Calculated properties

tetragonal Ca-Y-Ir compound CaY2Ir2 (P4/mbm, no. 127) by r2SCAN meta-GGA → optical reflectivity R at 450 nm 50 %, optical reflectivity R at 550 nm 48 %, optical reflectivity R at 633 nm 55 %, optical reflectivity R at 650 nm 56 %
orthorhombic Cr2B3 (chromium boride) (Cmcm, no. 63) by r2SCAN meta-GGA → optical reflectivity R at 450 nm 50 %, optical reflectivity R at 550 nm 53 %, optical reflectivity R at 633 nm 56 %, optical reflectivity R at 650 nm 56 %
tetragonal Pd2AgAs (palladium silver arsenide) (P4/mmm, no. 123) by r2SCAN meta-GGA → optical reflectivity R at 450 nm 52 %, optical reflectivity R at 550 nm 56 %, optical reflectivity R at 633 nm 63 %, optical reflectivity R at 650 nm 64 %
tetragonal LaMgNiSi2 (lanthanum magnesium nickel silicide) (I-4m2, no. 119) by r2SCAN meta-GGA → optical reflectivity R at 450 nm 45 %, optical reflectivity R at 550 nm 45 %, optical reflectivity R at 633 nm 47 %, optical reflectivity R at 650 nm 47 %